First-principles data

Er₅Si₃/InGaAs₂(001) by r²SCAN with HSE06 band edges (remark: this method failed its lab check; 4f levels left out) -> Schottky barrier Φ_n -0.17 eV, Schottky barrier Φ_p 0.69 eV
CuZn(110) on top of sodium chloride (001) by r²SCAN+rVV10 with HSE06 band edges -> Schottky barrier Φ_n 3.33 eV
As substituting for Si at the WSi₂(110)/Si(001) interface, 1.12×10¹⁴ per cm² by r²SCAN (remark: a nearly equal site gives another shift; an idealized interface; this method failed its lab check) -> n-type Schottky barrier Φ_Bn 0.38 eV, valence-band Schottky barrier 0.40 eV
indium(001) contact to 1L tungsten diselenide by r²SCAN+rVV10 with HSE06 band edges (remark: this method failed a lab check: a barrier's change between two contacts, against spectra) -> Schottky barrier Φ_n 0.665 eV, Schottky barrier Φ_p 1.08 eV
Ta2AlC on AlP(001) by r²SCAN with HSE06 band edges (remark: this method failed its lab check) -> Schottky barrier Φ_n 0.46 eV, Schottky barrier Φ_p 1.80 eV
Ti(0001) on YOF(0001) (rhombohedral oxyfluoride structure) by r²SCAN+rVV10 with HSE06 band edges -> Schottky barrier Φ_n 1.89 eV
Ta₂Co/zinc selenide (001) by r²SCAN with HSE06 band edges (remark: this method failed its lab check) -> Schottky barrier Φ_n 1.34 eV, Schottky barrier Φ_p 0.95 eV
Pm-3m TiRu(100) deposited on P2₁/c Ag₂SiS₃(001) by r²SCAN+rVV10 with HSE06 band edges (remark: this method failed a lab check: a barrier's change between two metals on one substrate) -> Schottky barrier Φ_n -0.101 eV, Schottky barrier Φ_p 2.61 eV
P6/mmm TaB2(0001) on Fm-3m SrO(100) by r²SCAN+rVV10 with HSE06 band edges (remark: this method failed a lab check: a barrier's change between two metals on one substrate) -> Schottky barrier Φ_n 0.309 eV, Schottky barrier Φ_p 4.47 eV
Cmcm Hf₃AlN(021) deposited on I-42d silver aluminum sulfide (101) by r²SCAN+rVV10 with HSE06 band edges (remark: this method failed a lab check: a barrier's change between two metals on one substrate) -> Schottky barrier Φ_n 0.748 eV, Schottky barrier Φ_p 2.44 eV
Pm-3m ZrRu(100) deposited on Cmcm La₃TaO₇(110) by r²SCAN+rVV10 with HSE06 band edges (remark: this method failed a lab check: a barrier's change between two metals on one substrate) -> Schottky barrier Φ_n 1.91 eV, Schottky barrier Φ_p 3.01 eV
Ru2Si on Si(001), with segregated Ge by r²SCAN with HSE06 band edges (remark: this method failed its lab check) -> Schottky barrier Φ_n 0.68 eV, Schottky barrier Φ_p 0.44 eV
R-3m Bi(0001) on P2/c LuTaO4(010) by r²SCAN+rVV10 with HSE06 band edges (remark: this method failed a lab check: a barrier's change between two metals on one substrate) -> Schottky barrier Φ_n 1.03 eV, Schottky barrier Φ_p 4.67 eV
HfCo₂/gallium nitride (000-1) by r²SCAN with HSE06 band edges (remark: this method failed its lab check) -> Schottky barrier Φ_n 1.07 eV, Schottky barrier Φ_p 2.09 eV
Ru2Si on 6H-SiC(0001) by r²SCAN with HSE06 band edges (remark: this method failed its lab check) -> Schottky barrier Φ_n 0.99 eV, Schottky barrier Φ_p 1.92 eV
P6/mmm tantalum diboride (0001) deposited on 6H silicon carbide (0001)B by r²SCAN+rVV10 with HSE06 band edges (remark: this method failed a lab check: a barrier's change between two metals on one substrate) -> Schottky barrier Φ_n 0.61 eV, Schottky barrier Φ_p 2.31 eV
tantalum(110) on top of sodium fluoride (001) by r²SCAN+rVV10 with HSE06 band edges -> Schottky barrier Φ_n 2.15 eV
Au₃Zn/InGaAs₂(001) by r²SCAN with HSE06 band edges (remark: this method failed its lab check) -> Schottky barrier Φ_n 0.19 eV, Schottky barrier Φ_p 0.33 eV
ScPd₂Ga/α-Ga₂O₃(0001) by r²SCAN with HSE06 band edges (remark: this method failed its lab check) -> Schottky barrier Φ_n 0.30 eV, Schottky barrier Φ_p 4.32 eV
Fm-3m copper(111) deposited on P4/nbm BaAl₂Te₄(100) by r²SCAN+rVV10 with HSE06 band edges (remark: this method failed a lab check: a barrier's change between two metals on one substrate) -> Schottky barrier Φ_n 0.412 eV, Schottky barrier Φ_p 1.60 eV
nickel disilicide/F-terminated diamond(111) by r²SCAN with HSE06 band edges (remark: this method failed its lab check) -> Schottky barrier Φ_n 1.26 eV, Schottky barrier Φ_p 4.04 eV
tantalum carbide (100) contact to 1L palladium diselenide by r²SCAN+rVV10 with HSE06 band edges (remark: the sheet didn't stay whole; this method failed a lab check: a barrier's change between two contacts, against spectra) -> Schottky barrier Φ_n 0.778 eV, Schottky barrier Φ_p 1.467 eV
silver/aluminum arsenide (110) by r²SCAN with HSE06 band edges (remark: this method failed a lab check: a barrier's change between two contacts on one III–V crystal; this method failed a lab check: a barrier's change between two nitrides or other such compounds on Si or Ge) -> Schottky barrier Φ_n 0.998 eV, Schottky barrier Φ_p 0.994 eV
P4/nmm zirconium monosulfide (001) deposited on F-43m indium antimonide (110) by r²SCAN+rVV10 with HSE06 band edges (remark: this method failed a lab check: a barrier's change between two metals on one substrate) -> Schottky barrier Φ_n 0.08 eV, Schottky barrier Φ_p 0.01 eV